{"formula": "InSiSe3", "sg": "P-31m", "xc": "r2SCAN meta-GGA", "formation energy [eV per atom]": -0.62}
{"formula": "rhombohedral S10Ta4Ti", "sg": "#160", "xc": "r²SCAN+rVV10", "plasma frequency [eV]": 2.05, "rms Fermi velocity [×10⁵ m/s]": 2.41, "resistivity times mean free path [×10⁻¹⁶ Ω m²]": 32.7, "lowest plasma frequency [eV]": 0.17, "highest plasma frequency [eV]": 2.51, "resistivity times mean free path along best axis [×10⁻¹⁶ Ω m²]": 21.8}